We ran r2SCAN on Hf4RuRh3 [I4/mmm] and found that its ρλ along the worst axis is 9.75 ×10⁻¹⁶ Ω m².
We ran r2SCAN on V₂GeN [P6₃/mmc] and found that its ρλ along the worst axis is 30.2 ×10⁻¹⁶ Ω m².
We ran r2SCAN on Pd₂AgZn₃ [P4/mmm] and found that its ρλ along the worst axis is 10.7 ×10⁻¹⁶ Ω m².
We ran r2SCAN on MnCo₂ZnN [P4/mmm] and found that its ρλ along the worst axis is 20.0 ×10⁻¹⁶ Ω m² and its transport spin polarisation is 7 %.
When Ag2In8Sn3 [C2/m] is calculated with r2SCAN, the ρλ along the worst axis is 21.8 ×10⁻¹⁶ Ω m².
When Pd₁₂PtCu₃ [P4/mmm] is calculated with r2SCAN, the ρλ along the worst axis is 11.3 ×10⁻¹⁶ Ω m² and the transport spin polarisation is 25 %.
When CrNi₁₄Ge [P4/mmm] is calculated with r2SCAN, the ρλ along the worst axis is 14.2 ×10⁻¹⁶ Ω m² and the transport spin polarisation is 16 %.
We ran r2SCAN on SrCaPt2Ga4 [Amm2] and found that its ρλ along the worst axis is 22.5 ×10⁻¹⁶ Ω m².
We ran r2SCAN on V₂Pd₄Cu₃ [C2/m] and found that its ρλ along the worst axis is 34.3 ×10⁻¹⁶ Ω m².
We ran r2SCAN on ScMoNi₆ [Pmm2] and found that its ρλ along the worst axis is 17.8 ×10⁻¹⁶ Ω m².
When Hf₂MoB₂ [P4/mbm] is calculated with r2SCAN, the ρλ along the worst axis is 15.8 ×10⁻¹⁶ Ω m².
We ran r2SCAN on La₂Rh₃AgSb₄ [P4̄m2] and found that its ρλ along the worst axis is 69.2 ×10⁻¹⁶ Ω m².
We ran r2SCAN on Lu₃Ru₂Cu [P4/mmm] and found that its ρλ along the worst axis is 14.5 ×10⁻¹⁶ Ω m².
We ran r2SCAN on ScZrFeNi [P4mm] and found that its ρλ along the worst axis is 14.2 ×10⁻¹⁶ Ω m² and its transport spin polarisation is 37 %.
When Zr₃Co₂Zn₃ [P6̄2m] is calculated with r2SCAN, the ρλ along the worst axis is 18.4 ×10⁻¹⁶ Ω m².
When Zr₅Sb₃O [P6₃/mcm] is calculated with r2SCAN, the ρλ along the worst axis is 50.6 ×10⁻¹⁶ Ω m².
When DyVB₄ [Pbam] is calculated with r2SCAN, the ρλ along the worst axis is 69.5 ×10⁻¹⁶ Ω m².
When Y₄RhSn₈ [Pmm2] is calculated with r2SCAN, the ρλ along the worst axis is 49.0 ×10⁻¹⁶ Ω m².
When Pd₆PtAu [C2/m] is calculated with r2SCAN, the ρλ along the worst axis is 10.1 ×10⁻¹⁶ Ω m² and the transport spin polarisation is 13 %.
When Co₂PtSe₆ [C2/m] is calculated with r²SCAN+rVV10, the ρλ along the worst axis is 77.4 ×10⁻¹⁶ Ω m².
When Mg₃PdGa₃Si₂ [P6̄2m] is calculated with r2SCAN, the ρλ along the worst axis is 25.5 ×10⁻¹⁶ Ω m².
We ran r2SCAN on MgNi15Sn4 [P4/mmm] and found that its ρλ along the worst axis is 44.1 ×10⁻¹⁶ Ω m² and its transport spin polarisation is 26 %.
When VCoRuIr [Pmmm] is calculated with r2SCAN, the ρλ along the worst axis is 10.1 ×10⁻¹⁶ Ω m².
When NiIrPt [P4mm] is calculated with r2SCAN, the ρλ along the worst axis is 34.1 ×10⁻¹⁶ Ω m².